crystal  symmetry  functional  result
kesterite Ag2ZnGeS4  I-4  r²SCAN  C11 86.1 GPa; C12 59.0 GPa; C13 57.7 GPa; C33 76.0 GPa; C44 21.5 GPa; C66 30.2 GPa
C28H28Br2Cd2N4O10  P-1  r2SCAN+rVV10  C24 2.8 GPa; C25 -2.6 GPa; C26 13.9 GPa; C34 2.2 GPa; C35 -2.8 GPa; C36 1.8 GPa
Ta5NbSn2  P-4m2, No. 115  r²SCAN  C11 306 GPa; C12 136 GPa; C13 127 GPa; C33 298 GPa; C44 21.1 GPa; C66 23.8 GPa
Ba3GeO  Pm-3m, No. 221  r2SCAN+rVV10  C11 88.4 GPa; C12 22.2 GPa; C44 26.6 GPa
KAl(CO3)(OH)2  Cmcm  r²SCAN  C44 21.6 GPa; C55 3.4 GPa; C66 4.9 GPa
Sr3Al4Sn2  P-62m  r²SCAN  C11 71.5 GPa; C12 27.1 GPa; C13 35.2 GPa; C33 71.4 GPa; C44 34.9 GPa
Ti2Ir9Zn  P4/mmm, No. 123  r²SCAN  C11 423 GPa; C12 247 GPa; C13 253 GPa; C33 415 GPa; C44 196 GPa; C66 208 GPa
CrNi2Ru  Pmmn, No. 59  r²SCAN  C44 101 GPa; C55 79.7 GPa; C66 75.5 GPa
AgAl3  Pmmn, No. 59  r²SCAN  C44 52.4 GPa; C55 59.9 GPa; C66 46.0 GPa
Hf3Ti7Ga3Sb3  P-62m  r²SCAN  C11 228 GPa; C12 123 GPa; C13 47.3 GPa; C33 245 GPa; C44 62.6 GPa
C20H10F2N2O2  P-1  r2SCAN+rVV10  C45 -5.3 GPa; C46 0.6 GPa; C56 -0.2 GPa
Sr6Nb2O11  P1, No. 1  r²SCAN  C24 4.2 GPa; C25 2.0 GPa; C26 6.7 GPa; C34 -3.6 GPa; C35 -3.4 GPa; C36 0.9 GPa
K4IrO4  C2/m, No. 12  r²SCAN  C46 3.9 GPa
SrTeO4  I4_1/a, No. 88  r²SCAN  C11 130 GPa; C12 66.0 GPa; C13 43.4 GPa; C33 108 GPa; C44 34.5 GPa; C66 50.2 GPa
BaTa5O8  P4/m, No. 83  r²SCAN  C16 -12.0 GPa
Cs2ZnO2  P2_1/c, No. 14  r²SCAN  C11 45.1 GPa; C12 22.1 GPa; C13 25.4 GPa; C22 45.6 GPa; C23 24.6 GPa; C33 42.0 GPa